Calculated properties

We ran DFT (r2SCAN) on Ba₂MgPt₂ (space group Ibam) and found that its reflectivity for light of wavelength 450 nm is 41 %, its reflectivity for light of wavelength 550 nm is 40 %, its reflectivity for light of wavelength 633 nm is 38 % and its reflectivity for light of wavelength 650 nm is 38 %.